## Zr2Au2Zn15 in R-3m
DFT-r2SCAN results
hull distance: 3 meV atom⁻¹
atomization energy per atom: 2.35 eV atom⁻¹
density of states at the Fermi level: 0.25 per eV per atom
γ_band: 11.2 mJ/(mol K²)
volumetric mass density: 9.03 g cm⁻³
E_form (SOC): -0.236 eV atom⁻¹

## MnAg2P2S6 in C2/c, No. 15
r2SCAN+rVV10 results
heat capacity at constant volume (50 K): 73 J/(mol K)
heat capacity at constant volume (100 K): 140 J/(mol K)
heat capacity at constant volume (200 K): 210 J/(mol K)
heat capacity at constant volume (298 K): 239 J/(mol K)
heat capacity at constant volume (600 K): 264 J/(mol K)
heat capacity at constant volume (1000 K): 271 J/(mol K)

## Sr2CaZn6 in P6/mmm
DFT-r2SCAN results
hull distance: 18 meV atom⁻¹
atomization energy per atom: 1.86 eV atom⁻¹
density of states at the Fermi level: 0.67 per eV per atom
γ_band: 14.22 mJ/(mol K²)
volumetric mass density: 4.67 g cm⁻³

## Al2Cu2Co in I4mm, No. 107, (110) face, 6.3 Å thick
PBEsol+DMFT results
γ: 19.080 mJ/(mol K²)

## Mn3SiO4F2 in Pnma
r2SCAN+U results
S_vib at 50 K: 12 J/(mol K)
S_vib at 100 K: 51 J/(mol K)
S_vib at 200 K: 136 J/(mol K)
S_vib at 298 K: 207 J/(mol K)
S_vib at 600 K: 356 J/(mol K)
S_vib at 1000 K: 477 J/(mol K)

## FeTi2Si2 in P4/mbm, +0.5% biaxial strain in the (100) plane
PBEsol+DMFT results
γ: 18.140 mJ/(mol K²)

## Al2GaZr in I4/mmm, No. 139
DFT-r2SCAN results
hull distance: 17 meV atom⁻¹
atomization energy per atom: 4.45 eV atom⁻¹
density of states at the Fermi level: 0.29 per eV per atom
γ_band: 2.68 mJ/(mol K²)
volumetric mass density: 5.11 g cm⁻³

## Sr2GaSn3 in Cm
DFT-r2SCAN results
hull distance: 76 meV atom⁻¹
atomization energy per atom: 3.25 eV atom⁻¹
density of states at the Fermi level: 0.36 per eV per atom
γ_band: 5.04 mJ/(mol K²)
volumetric mass density: 5.53 g cm⁻³
E_form (SOC): -0.545 eV atom⁻¹

## GaRu4Ta3 in P4/mmm, No. 123
DFT-r2SCAN results
hull distance: 63 meV atom⁻¹
atomization energy per atom: 6.97 eV atom⁻¹
density of states at the Fermi level: 0.76 per eV per atom
γ_band: 14.32 mJ/(mol K²)
volumetric mass density: 13.96 g cm⁻³
E_form (SOC): -0.487 eV atom⁻¹

## VMoO5 (vanadyl molybdate) in Cm, No. 8, (010) face, 5.6 Å thick
PBEsol+DMFT results
γ: 7.441 mJ/(mol K²)

## L11 PdPt in R-3m, No. 166
DFT-r2SCAN results
minimum optical phonon frequency ω_min at the Γ point (imaginary modes negative): 103.2 cm-1
mean linear expansion coefficient α at room temperature: 10.20 10⁻⁶/K
linear thermal expansion coefficient perpendicular to the c axis at room temperature: 8.712 10⁻⁶/K
CTE ∥ c at room temperature: 13.19 10⁻⁶/K
average Grüneisen parameter at room temperature: 2.563
heat capacity Cp at room temperature: 51.54 J/(mol K)

## FeCrNb2 in P4/mmm, No. 123
DFT-r2SCAN results
hull distance: 113 meV atom⁻¹
atomization energy per atom: 5.16 eV atom⁻¹
density of states at the Fermi level: 0.73 per eV per atom
γ_band: 6.84 mJ/(mol K²)
volumetric mass density: 8.30 g cm⁻³

## Fe3Ge in Pmmn, No. 59
DFT-r2SCAN results
hull distance: 71 meV atom⁻¹
atomization energy per atom: 4.47 eV atom⁻¹
density of states at the Fermi level: 0.47 per eV per atom
γ_band: 4.44 mJ/(mol K²)
volumetric mass density: 8.08 g cm⁻³

## AuPt3Y2Si4 in P-4m2, No. 115
DFT-r2SCAN results
hull distance: 0.0 meV atom⁻¹
atomization energy per atom: 5.78 eV atom⁻¹
density of states at the Fermi level: 0.35 per eV per atom
γ_band: 8.3 mJ/(mol K²)
volumetric mass density: 10.2 g cm⁻³
E_form (SOC): -1.042 eV atom⁻¹

## non-crystalline Si-B-O-N (cation ratio Si:B = 80:20, N/(N+O) = 0.29)
r2SCAN+rVV10 results
remark: a learned potential made the glass
lattice vibrational entropy at room temperature: 1.49 k_B per atom
zero-point energy (ZPE): 112 meV atom⁻¹

## Al3La3Si2 in Cmcm, No. 63
DFT-r2SCAN results
hull distance: 60 meV atom⁻¹
atomization energy per atom: 4.62 eV atom⁻¹
density of states at the Fermi level: 0.60 per eV per atom
γ_band: 11.44 mJ/(mol K²)
volumetric mass density: 4.59 g cm⁻³